Calculations on HInO2 (Pmn21) with SevenNet-0+D3(BJ) (machine-learned potential) yield a volume of the conventional unit cell of 81.70 Å³, a number of formula units Z of 2 and a volume per atom of 10.21 Å³. With DFT (r2SCAN), we obtain for rock-salt GaP (Fm-3m) a volume of the conventional unit cell of 134.1 Å³ and a number of atoms in the cell of 8. With r2SCAN+rVV10, we obtain for KPdI6 (C2/m) a volume of the conventional unit cell (Z = 2) of 591.4 Å³ and a volume per atom of 36.96 Å³. Calculations on half-Heusler LiCdP (F-43m) with DFT (PBEsol) yield a volume of the conventional unit cell of 219.8 Å³ and a number of formula units Z of 4. Calculations on Fe6PtNi (P4/mmm) with DFT (PBE) yield a volume of the conventional unit cell (Z = 1) of 99.10 Å³. With MACE-MPA-0+D3(BJ) (machine-learned potential), we obtain for ZrTeS4 (P2/m) a volume of the conventional unit cell (6 atoms) of 141.7 Å³. With DFT (PBEsol), we obtain for Zr2Co (I4/mcm) a volume of the conventional unit cell (Z = 4) of 212.0 Å³. Calculations on In2GaP3 (P3m1) with DFT (PBEsol) yield a volume of the conventional unit cell of 283.2 Å³, a number of formula units Z of 2 and a volume per atom of 23.60 Å³. With DFT (r2SCAN), we obtain for BaPt2Zn2 (I4/mmm) a volume of the conventional unit cell of 209.0 Å³ and a number of formula units Z of 2. Calculations on Rb4FeCrO8 (P21/m) with r2SCAN+U yield a volume of the conventional unit cell of 514.4 Å³, a number of formula units Z of 2 and a volume per atom of 18.37 Å³. With MACE-MPA-0 (machine-learned potential), we obtain for K2Sb2HfS6 (P-3) a volume of the conventional unit cell of 307.9 Å³ and a number of formula units Z of 1. With DFT (r2SCAN), we obtain for TaRh3Al2 (P4/mmm) a volume of the conventional unit cell of 83.94 Å³, a number of formula units Z of 1 and a volume per atom of 13.99 Å³. With DFT (PBEsol), we obtain for aluminum antimonide (P63/mmc) a volume of the conventional unit cell of 92.11 Å³ and a number of atoms in the cell of 4. Calculations on TiV2O7 (Pa-3) with hybrid DFT (HSE06) yield a volume of the conventional unit cell (40 atoms) of 624.4 Å³. Calculations on dihafnium nitride (R-3m) with DFT (PBEsol) yield a volume of the conventional unit cell (hexagonal axes, Z = 3) of 136.6 Å³. Calculations on Lu2Cu2O2(OH)SeS (R-3m) with r2SCAN+D4 yield a volume of the conventional unit cell (hexagonal axes, Z = 6) of 847.2 Å³ and a volume per atom of 14.12 Å³.